Task: estimate the r2SCAN result for SrPd2P2 in I4/mmm.
Answer: average linear thermal expansion coefficient at 300 K 18.6 10⁻⁶/K, coefficient of thermal expansion at 300 K in the full quasiharmonic approximation 22.0 10⁻⁶/K, electronic component α_e of the coefficient of thermal expansion 0.1 10⁻⁶/K, thermodynamic Gruneisen parameter (300 K) 2.73, (∂P/∂T)_V at 300 K 6.1 MPa/K and ZPE-induced relative change in equilibrium volume 0.60 % of volume

Task: estimate the r2SCAN result for Y3ScO6 in R-3.
Answer: average linear thermal expansion coefficient at 300 K 6.5 10⁻⁶/K, average linear CTE (300–1000 K) 7.7 10⁻⁶/K, coefficient of thermal expansion at 300 K in the full quasiharmonic approximation 6.6 10⁻⁶/K, thermodynamic Gruneisen parameter (300 K) 1.27, (∂P/∂T)_V at 300 K 3.0 MPa/K and ZPE-induced relative change in equilibrium volume 0.64 % of volume